Calculations on ordered AlAs0.5P0.5 (P-4m2, tetragonal) with PET-OMAD-S (machine-learned potential) yield an average linear thermal expansion coefficient at room temperature of 3.616 10⁻⁶/K, an average Grüneisen parameter at room temperature of 0.497, an isobaric heat capacity at room temperature of 43.02 J/(mol K) and an entropy at 298.15 K of 49.88 J/(mol K).

Calculations on B2 AlIr (Pm-3m, cubic) with PET-OMAD-S (machine-learned potential) yield an average linear thermal expansion coefficient at room temperature of 8.390 10⁻⁶/K, an average Grüneisen parameter at room temperature of 2.061, an isobaric heat capacity at room temperature of 45.30 J/(mol K) and an entropy at 298.15 K of 54.86 J/(mol K).

With PET-OMAD-S (machine-learned potential), we obtain for AgAl (P4/mmm, tetragonal) an average linear thermal expansion coefficient at room temperature of 20.41 10⁻⁶/K, an average Grüneisen parameter at room temperature of 2.491, an isobaric heat capacity at room temperature of 49.34 J/(mol K) and an entropy at 298.15 K of 73.44 J/(mol K).

Calculations on antiperovskite InLa3N with PBEsol yield an average linear thermal expansion coefficient at room temperature of 8.307 10⁻⁶/K, an average Grüneisen parameter at room temperature of 1.162, an isobaric heat capacity at room temperature of 121.80 J/(mol K) and an entropy at 298.15 K of 207.40 J/(mol K).

Calculations on rocksalt lead telluride (PbTe) with PBE yield an average linear thermal expansion coefficient at room temperature of 23.19 10⁻⁶/K, an average Grüneisen parameter at room temperature of 2.371, an isobaric heat capacity at room temperature of 51.88 J/(mol K) and an entropy at 298.15 K of 111.96 J/(mol K). Measurements on it find a linear thermal expansion coefficient of 19.8 10⁻⁶/K (298 K), a Grüneisen parameter of 2.03 (rocksalt, temperature-independent value, diffraction), a heat capacity of 50.5 J/(mol K) (298 K) and a standard entropy of 110 J/(mol K) (altaite, 298.15 K).

With PET-OMAD-S (machine-learned potential), we obtain for Ca2MoWO8 (I-4) an average linear thermal expansion coefficient at room temperature of 13.15 10⁻⁶/K, an average Grüneisen parameter at room temperature of 1.298, an isobaric heat capacity at room temperature of 231.6 J/(mol K) and an entropy at 298.15 K of 256.0 J/(mol K).

With PBEsol, we obtain for CdO (Fm-3m) an average linear thermal expansion coefficient at room temperature of 12.53 10⁻⁶/K, an average Grüneisen parameter at room temperature of 1.931, an isobaric heat capacity at room temperature of 45.72 J/(mol K) and an entropy at 298.15 K of 57.30 J/(mol K). As measured, it has a linear thermal expansion coefficient of 13.2 10⁻⁶/K (293 K), a heat capacity of 43.6 J/(mol K) (rock-salt, 298 K) and a standard entropy of 55 J/(mol K) (298 K).

Calculations on Cd3HgS4 (P-43m) with PBEsol yield an average linear thermal expansion coefficient at room temperature of 3.527 10⁻⁶/K, an average Grüneisen parameter at room temperature of 0.421, an isobaric heat capacity at room temperature of 186.00 J/(mol K) and an entropy at 298.15 K of 304.40 J/(mol K).

With PET-OMAD-S (machine-learned potential), we obtain for rocksalt zirconium nitride (ZrN) (at 5 GPa) an average linear thermal expansion coefficient at room temperature of 5.870 10⁻⁶/K, an average Grüneisen parameter at room temperature of 1.683, an isobaric heat capacity at room temperature of 39.12 J/(mol K) and an entropy at 298.15 K of 37.44 J/(mol K). In the lab, ZrN (Fm-3m) at ambient pressure shows a linear thermal expansion coefficient of 7.24 10⁻⁶/K (293 to 1373 K, 4.4% porosity). In the lab, ZrN (cubic, Fm-3m) at ambient pressure shows a standard entropy of 38.9 J/(mol K) (298 K). In the lab, ZrN (rock salt, Fm-3m) at ambient pressure shows a heat capacity of 39.6 J/(mol K).

Calculations on zinc selenide (ZnSe) with PBEsol yield an average linear thermal expansion coefficient at room temperature of 7.204 10⁻⁶/K, an average Grüneisen parameter at room temperature of 0.803, an isobaric heat capacity at room temperature of 47.54 J/(mol K) and an entropy at 298.15 K of 72.54 J/(mol K). Experimentally, it has a linear thermal expansion coefficient of 7.57 10⁻⁶/K (polycrystal, 293 to 443 K), a Grüneisen parameter of 0.75 (high-temperature value, thermal expansion), a heat capacity of 49 J/(mol K) (polycrystal, CVD) and a standard entropy of 68.1 J/(mol K) (α, 298.15 K, Knudsen effusion).

Calculations on Fe2VNbSb2 (P-4m2, tetragonal) with PET-OMAD-S (machine-learned potential) yield an average linear thermal expansion coefficient at room temperature of 7.159 10⁻⁶/K, an average Grüneisen parameter at room temperature of 1.629, an isobaric heat capacity at room temperature of 138.72 J/(mol K) and an entropy at 298.15 K of 171.78 J/(mol K).

Calculations on KH (Fm-3m) with PBEsol (remark: doubtful) yield an average linear thermal expansion coefficient at room temperature of 36.23 10⁻⁶/K, an average Grüneisen parameter at room temperature of 1.134, an isobaric heat capacity at room temperature of 39.18 J/(mol K) and an entropy at 298.15 K of 50.34 J/(mol K). When it is measured, the linear thermal expansion coefficient is 36 10⁻⁶/K (300 to 673 K) and the heat capacity is 38 J/(mol K) (298 K).

With PET-OMAD-S (machine-learned potential), we obtain for ordered Cs0.75Rb0.25Br (Pm-3m, cubic) an average linear thermal expansion coefficient at room temperature of 39.26 10⁻⁶/K, an average Grüneisen parameter at room temperature of 1.613, an isobaric heat capacity at room temperature of 52.34 J/(mol K) and an entropy at 298.15 K of 116.52 J/(mol K).

Calculations on cubic tantalum carbide (TaC) (at 7.5 GPa) with PBEsol yield an average linear thermal expansion coefficient at room temperature of 4.668 10⁻⁶/K, an average Grüneisen parameter at room temperature of 1.880, an isobaric heat capacity at room temperature of 36.60 J/(mol K) and an entropy at 298.15 K of 40.00 J/(mol K). When TaC (Fm-3m) at ambient pressure is measured, the linear thermal expansion coefficient is 6.6 10⁻⁶/K (293 to 1273 K), the heat capacity is 8.76 cal/(mol K) (298.15 K, low-temperature calorimetry) and the standard entropy is 42.37 J/(mol K) (298 K).

With PBEsol, we obtain for ordered Al0.25In0.75Sb (P-43m, cubic) an average linear thermal expansion coefficient at room temperature of 4.875 10⁻⁶/K, an average Grüneisen parameter at room temperature of 0.558, an isobaric heat capacity at room temperature of 47.82 J/(mol K) and an entropy at 298.15 K of 83.16 J/(mol K).

Calculations on lead fluoride (PbF2) (Fm-3m, cubic) with PET-OMAD-S (machine-learned potential) yield an average linear thermal expansion coefficient at room temperature of 34.59 10⁻⁶/K, an average Grüneisen parameter at room temperature of 3.127, an isobaric heat capacity at room temperature of 78.09 J/(mol K) and an entropy at 298.15 K of 114.48 J/(mol K). Measurements on it find a linear thermal expansion coefficient of 29 10⁻⁶/K (cubic, single crystal), a Grüneisen parameter of 0.8 (fluorite, low-temperature limit), a heat capacity of 74.28 J/(mol K) (fluorite, 300 K) and a standard entropy of 27.35 cal/(mol K) (β, 298 K).